First-principles data

formula & space group & case & method & remark & result \\
\hline
MgPdO3 & R3c & - & r²SCAN & - & Fröhlich polaron constant α of conduction electrons 0.416; polaron binding energy for electrons 30 meV; polaronic electron mass 1.5 m₀; Fröhlich coupling constant α for holes 0.530; binding energy E_pol of a hole polaron 38 meV; polaron-renormalised hole mass 2.3 m₀ \\
Mn2Fe3Al3 & Immm, no. 71 & - & r²SCAN & - & rigidity modulus 47.5 GPa; elastic modulus 126 GPa; Poisson's ratio σ 0.32; crystal density 5.66 g/cm3; inverse volume compressibility 118 GPa; universal anisotropy index A^U 22 \\
GeOSe & P-4, no. 81 & - & r²SCAN & - & electron DOS mass m_de 0.38 m₀; CB effective density of states at 300 K 5.8e+18 per cm³; energy offset of the second conduction band from the first 0.48 eV; valence-band hole effective mass 1.2 m₀; hole density-of-states effective mass 4.3 m₀; effective density of states in the valence band at 300 K 2.2e+20 per cm³ \\
K2NaCaI5 & Cmc2_1, no. 36 & - & r2SCAN+rVV10 & - & mean atoms-in-molecules (AIM) basin volume for K 23.3 Å3; mean atoms-in-molecules (AIM) basin volume for Na 10.6 Å3; mean atoms-in-molecules (AIM) basin volume for Ca 14.8 Å3; mean atoms-in-molecules (AIM) basin volume for I 56.8 Å3 \\
Mg4Rh2Bi5 & P2/m, no. 10 & - & r²SCAN & - & elastic stiffness constant C11 54.4 GPa; elastic stiffness constant C12 27.0 GPa; elastic stiffness constant C13 51.6 GPa; elastic stiffness constant C22 97.6 GPa; elastic stiffness constant C23 32.0 GPa; elastic stiffness constant C33 70.8 GPa \\
Cu2HgGeTeSe3 & Cm, no. 8 & - & r2SCAN+SOC & The undoped crystal's own electrons and holes change the coefficient by 10 μV/K or more up to 10¹⁹ per cm³ at 300 K, up to 10²⁰ at 600 K and up to 10²⁰ at 900 K, and the second set's often at heavier doping and lower temperature too. Those values, of which some even have their sign reversed, hang on the overlap, and on giving electrons and holes the same relaxation time. r2SCAN can close a real gap. HSE06 gives these bands a gap of 0.38 eV & thermopower S (undoped, T = 300 K) -45 μV K⁻¹; thermopower S (undoped, T = 600 K) -52 μV K⁻¹; thermopower S (undoped, T = 900 K) -54 μV K⁻¹ \\
GaMoSbSe5 & C2, no. 5 & - & r2SCAN+rVV10 & - & average volume per atom 24.9 Å^3/atom \\
In5AlAs3Bi3 & P3m1, no. 156 & ε_[11-20] = -2%, uniaxial & PET-OMat-S+D3(BJ) (machine-learned potential) & - & average volume per atom 32.1 Å^3/atom \\
Rh3AgZn4 & P4/mmm, no. 123 & - & r²SCAN & metallic, and in good metals electrons carry most of the heat & B/G 2.40; longitudinal speed of sound 4.96 km/s; transverse elastic wave velocity v_t 2.57 km/s; average acoustic velocity 2.88 km/s; Debye characteristic temperature 357 K; κ_ph,min 0.98 W m⁻¹ K⁻¹ \\
C11H18O4 & P2_1, no. 4 & - & r2SCAN+rVV10 & - & electron occupation of the 2p subshell per carbon atom 2.8; occupied C 2p band center relative to the valence band maximum -4.38 eV; electron occupation of the 1s subshell per hydrogen atom 0.7; occupied H 1s band center relative to the valence band maximum -4.79 eV; electron occupation of the 2p subshell per oxygen atom 4.6; occupied O 2p band center relative to the valence band maximum -3.57 eV \\
CaTi2O4-type MgAl2O4 & - & vacant oxygen site (VO), crystallographic site 8f, atomic coordinates (0, 0.27, 0.61) & r2SCAN with HSE06 band edges & further charges may be stable & (2+/+) defect level above the top of the valence band 3.55 eV; (2+/+) defect level below the bottom of the conduction band 3.57 eV; (+/0) defect level above the top of the valence band 4.06 eV; (+/0) defect level below the bottom of the conduction band 3.06 eV \\
BaAs2O6 & C2/c, no. 15 & nitrogen incorporated on the oxygen sublattice (NO), crystallographic site 8f, atomic coordinates (0.18, 0.38, 0.04) & r2SCAN with HSE06 band edges & - & (3+/2+) defect level below the bottom of the conduction band 4.57 eV; (0/-) defect level above the top of the valence band 2.25 eV; (0/-) defect level below the bottom of the conduction band 2.75 eV \\
cubic Si(111)/orthorhombic BaAu2P4(011) interface & - & - & r2SCAN+rVV10 & - & d_min (film–substrate) 2.23 angstrom \\
NbAgZn2 & P4/mmm, no. 123 & - & r²SCAN & - & Im ε_inter at ħω = 3 eV 18; Im ε_inter at ħω = 5 eV 9.2 \\
rhombohedral Sr2NI(10-14) deposited on tetragonal Cu2HgSiTe4(110) & - & - & r2SCAN+rVV10 with HSE06 band edges & - & VBM of Sr2NI relative to Cu2HgSiTe4 -0.543 eV; CBM of Sr2NI relative to Cu2HgSiTe4 1.56 eV \\
InAl2As2Sb & Cm, no. 8 & - & r2SCAN+SOC & - & average volume per atom 26.7 Å^3/atom \\